Crystal	Symmetry	Functional	Remark	Result
KAuC2	P42/mmc	r²SCAN	-	cell volume (8 atoms) 197.4 Å³; volume per atom 24.67 Å³
Ga2 Lu1	P6/mmm	r²SCAN	-	cell volume (3 atoms) 56.36 Å³
Cu7 Zn1	P2/m	SevenNet-0 (machine-learned potential)	-	cell volume (8 atoms) 96.55 Å³; volume per atom 12.07 Å³
As1 Ba2 Sb1 Zn1	P21/m	GGA-PBEsol	-	cell volume (Z = 2) 336.5 Å³; volume per atom 33.65 Å³
ferroelectric orthorhombic zirconium dioxide	-	r²SCAN	-	cell volume (12 atoms) 136.7 Å³
NaCl-type scandium arsenide	-	r2SCAN+rVV10	-	cell volume (8 atoms) 162.6 Å³; volume per atom 20.32 Å³
Co1 Fe1 Pt2	P4/mmm	r²SCAN	-	cell volume 54.63 Å³; number of formula units Z 1
Na1 Rb1 Te1	P63/mmc	r2SCAN+rVV10	-	cell volume (Z = 2) 217.1 Å³
In1 Zn1	C2/m	GGA-PBEsol	-	cell volume (4 atoms) 80.23 Å³
Cr2 N1 Ni1 Pt1	P4/mmm	r²SCAN	-	cell volume (Z = 1) 59.48 Å³
InCrO3	Pnma	r²SCAN	not the ground state	cell volume 210.1 Å³; number of atoms in the cell 20; volume per atom 10.51 Å³
stannite CZGSe	I-42m	GGA-PBEsol	-	cell volume (Z = 2) 342.3 Å³